compound, symmetry, system, method, result
PtNi3S6, R3, -, PBEsol+DMFT, largest persistent d-electron local moment in the paramagnet 0.205 Bohr magnetons; instantaneous d-shell moment (maximum over sites) 1.070 Bohr magnetons; quasi-particle mass in units of the bare band mass 1.269
V2AlC MAX phase, P63/mmc, -, PBEsol+DMFT, largest persistent d-electron local moment in the paramagnet 0.116 Bohr magnetons; instantaneous d-shell moment (maximum over sites) 1.791 Bohr magnetons; quasi-particle mass in units of the bare band mass 1.214
Co3NiMn4, Im-3m, -, PBEsol+DMFT, largest persistent d-electron local moment in the paramagnet 3.364 Bohr magnetons; instantaneous d-shell moment (maximum over sites) 3.561 Bohr magnetons
BaLaFeO4, I4mm, "V_La[0], 35 atoms per supercell", PBEsol+DMFT, largest persistent d-electron local moment in the paramagnet 4.319 Bohr magnetons; instantaneous d-shell moment (maximum over sites) 4.399 Bohr magnetons
TaPdAg, I4mm, -, PBEsol+DMFT, largest persistent d-electron local moment in the paramagnet 0.022 Bohr magnetons; instantaneous d-shell moment (maximum over sites) 0.806 Bohr magnetons; quasi-particle mass in units of the bare band mass 1.008
TlInRuH6, P312, -, PBEsol+DMFT, largest persistent d-electron local moment in the paramagnet 0.027 Bohr magnetons; instantaneous d-shell moment (maximum over sites) 1.328 Bohr magnetons
NiAg2Cu5, R3m, -, PBEsol+DMFT, largest persistent d-electron local moment in the paramagnet 0.317 Bohr magnetons; instantaneous d-shell moment (maximum over sites) 1.012 Bohr magnetons
LiNbO3-type zinc metagermanate, -, "Fe_Zn, 1 of 8 replaced", PBEsol+DMFT, largest persistent d-electron local moment in the paramagnet 3.853 Bohr magnetons; instantaneous d-shell moment (maximum over sites) 3.873 Bohr magnetons
Mn2IrRh2PtAl2, I-4, -, PBEsol+DMFT, largest persistent d-electron local moment in the paramagnet 3.903 Bohr magnetons; instantaneous d-shell moment (maximum over sites) 4.015 Bohr magnetons
VWO5, P4/n, -, PBEsol+DMFT, largest persistent d-electron local moment in the paramagnet 0.981 Bohr magnetons; instantaneous d-shell moment (maximum over sites) 1.606 Bohr magnetons
FeCoAl2, P4/mmm, with +2.25% equibiaxial strain applied parallel to (001), PBEsol+DMFT, largest persistent d-electron local moment in the paramagnet 0.526 Bohr magnetons; instantaneous d-shell moment (maximum over sites) 1.698 Bohr magnetons
ScPtNiIn, I-4m2, -, PBEsol+DMFT, largest persistent d-electron local moment in the paramagnet 0.134 Bohr magnetons; instantaneous d-shell moment (maximum over sites) 0.985 Bohr magnetons; quasi-particle mass in units of the bare band mass 1.259
Hf5CoZn4, P4/mmm, -, PBEsol+DMFT, largest persistent d-electron local moment in the paramagnet 0.410 Bohr magnetons; instantaneous d-shell moment (maximum over sites) 1.500 Bohr magnetons; quasi-particle mass in units of the bare band mass 1.145
Y3Ru2Au, P4/mmm, -, PBEsol+DMFT, largest persistent d-electron local moment in the paramagnet 0.074 Bohr magnetons; instantaneous d-shell moment (maximum over sites) 1.452 Bohr magnetons; quasi-particle mass in units of the bare band mass 1.088
HfVW, P4/nmm, -, PBEsol+DMFT, largest persistent d-electron local moment in the paramagnet 0.237 Bohr magnetons; instantaneous d-shell moment (maximum over sites) 1.835 Bohr magnetons; quasi-particle mass in units of the bare band mass 1.103
NbGeO4, Cmmm, -, PBEsol+DMFT, largest persistent d-electron local moment in the paramagnet 0.177 Bohr magnetons; instantaneous d-shell moment (maximum over sites) 1.437 Bohr magnetons; quasi-particle mass in units of the bare band mass 1.177